Calculated properties

At the r2SCAN level, Ag3ClI2 (space group Imm2, no. 44) shows a conventional cell volume of 387.1 Å³, a number of formula units Z of 2 and a volume per atom of 32.26 Å³.

At the r2SCAN level, Pd4Pt4BiS (space group I4/mmm) shows a conventional cell volume of 675.6 Å³ and a number of atoms in the cell of 40.

At the r2SCAN+D3(BJ) level, Zn2GaAl2 (space group P-3m1, no. 164) shows a conventional cell volume (5 atoms) of 85.31 Å³ and a volume per atom of 17.06 Å³.

At the r2SCAN level, Ho2NiSi (space group Amm2, no. 38) shows a conventional cell volume of 165.8 Å³ and a number of formula units Z of 2.

According to LDA, Bi2P2Te4I3Br (space group Cm, no. 8) has a conventional cell volume of 769.1 Å³, a number of atoms in the cell of 24 and a volume per atom of 32.05 Å³.

According to HSE06, CdHgZn2Se4 (space group R3m, no. 160) has a conventional cell volume (hexagonal axes) of 627.1 Å³, a number of formula units Z of 3 and a volume per atom of 26.13 Å³.

According to PBEsol, Mg3ZnSeTe3 (space group P3m1, no. 156) has a conventional cell volume (8 atoms) of 240.9 Å³ and a volume per atom of 30.12 Å³.

At the SevenNet-l3i5+D3(BJ) (machine-learned potential) level, Sr3CdS4 (space group Pm-3m, no. 221) shows a conventional cell volume (8 atoms) of 203.3 Å³.

According to LDA+U, FrCsMn2Br6 (space group P-6m2, no. 187) (remark: not the ground state) has a conventional cell volume of 301.9 Å³ and a number of formula units Z of 1.

At the r2SCAN level, NaCaSb (space group Pnma, no. 62) shows a conventional cell volume (Z = 4) of 378.4 Å³.

At the r2SCAN level, InGaAl6As8 (space group Cm) shows a conventional cell volume of 752.1 Å³, a number of formula units Z of 2 and a volume per atom of 23.50 Å³.

According to PBEsol, MgZr3 (space group I4/mmm, no. 139) has a conventional cell volume of 173.0 Å³ and a number of formula units Z of 2.

At the r2SCAN level, MgZn8 (space group I4/mmm) shows a conventional cell volume of 268.0 Å³, a number of formula units Z of 2 and a volume per atom of 14.89 Å³.

According to PET-OMAD-S (machine-learned potential), In5AuAlN7 (space group R3m) has a conventional cell volume (hexagonal axes, Z = 3) of 501.2 Å³.

According to r2SCAN, TlPdF6 (space group P42/m, no. 84) has a conventional cell volume (Z = 2) of 190.4 Å³.

At the r2SCAN level, ZnBeO2 (space group Pna21, no. 33) shows a conventional cell volume (16 atoms) of 144.0 Å³ and a volume per atom of 9.000 Å³.

According to PET-MAD-S 1.6 (machine-learned potential), Hf2TaNbC4 (space group P2/m, no. 10) has a conventional cell volume of 93.76 Å³ and a number of formula units Z of 1.

At the vdW-DF-cx level, NbPBr (space group P-6m2, no. 187) shows a conventional cell volume of 118.1 Å³ and a number of formula units Z of 2.

According to PBE, CdAgZn2 (space group Fm-3m, no. 225) has a conventional cell volume (16 atoms) of 265.6 Å³ and a volume per atom of 16.60 Å³.

At the r2SCAN level, Li5NbO5 (space group C2/m) shows a conventional cell volume (Z = 2) of 213.0 Å³.

At the r2SCAN level, Ti7As (space group I4/mmm) shows a conventional cell volume (16 atoms) of 266.6 Å³.

At the r2SCAN+rVV10 level, LiInSnTe4 (space group I-4) shows a conventional cell volume (Z = 2) of 487.2 Å³.

At the GFN1-xTB (tight binding) level, V2C (space group P-3m1, no. 164) shows a conventional cell volume of 32.65 Å³, a number of formula units Z of 1 and a volume per atom of 10.88 Å³.

At the LDA level, Cs2SnP2Se6 (space group P21/c) shows a conventional cell volume of 1334 Å³ and a number of atoms in the cell of 44.

At the r2SCAN level, MgPH2Cl (space group Pmm2, no. 25) shows a conventional cell volume (Z = 1) of 99.65 Å³.

At the r2SCAN level, LiSrN (space group P42/mmc, no. 131) shows a conventional cell volume (6 atoms) of 108.1 Å³.

According to r2SCAN, Na2Be5O6 (space group P-4m2, no. 115) has a conventional cell volume (Z = 1) of 110.5 Å³ and a volume per atom of 8.500 Å³.

At the LDA level, NaPdO6Br (space group P312, no. 149) shows a conventional cell volume of 105.1 Å³, a number of formula units Z of 1 and a volume per atom of 11.68 Å³.

According to SCAN, RuPt (space group P4/mmm, no. 123) has a conventional cell volume of 27.77 Å³, a number of formula units Z of 1 and a volume per atom of 13.89 Å³.

At the r2SCAN level, InGa5NPSb4 (space group Pmm2, no. 25) shows a conventional cell volume of 295.0 Å³ and a number of formula units Z of 1.

At the rev-vdW-DF2 level, WVS2Se2 (space group P3m1, no. 156) shows a conventional cell volume (6 atoms) of 113.1 Å³.

According to r2SCAN, La2Pt4ZnAg3 (space group C222) has a conventional cell volume of 409.3 Å³ and a number of formula units Z of 2.